Simulation summary

1. La2YSbO7 (space group Imma), electrons in the conduction band: r2SCAN + SOC thermopower at room temperature for a doping level of 1e+18 cm⁻³ -415 uV/K, thermopower at room temperature for a doping level of 1e+19 cm⁻³ -224 uV/K, thermopower at room temperature for a doping level of 1e+20 cm⁻³ -75 uV/K